Within r2SCAN, the Ti-Fe-Ga compound Ti2FeGa (space group P4/mmm, no. 123) is found to have a logarithmic volume derivative of the magnetic moment of 2.24 and a B of 130 GPa.
ordered VGa0.25Al0.75 (space group C2/m, no. 12) was studied in r2SCAN, where its logarithmic volume derivative of the magnetic moment equals 3.38 and its B equals 110 GPa.
the Mn-Ag-Zn compound MnAgZn2 (space group P4/mmm, no. 123) was studied in r2SCAN, where its logarithmic volume derivative of the magnetic moment equals 0.46 and its B equals 101 GPa.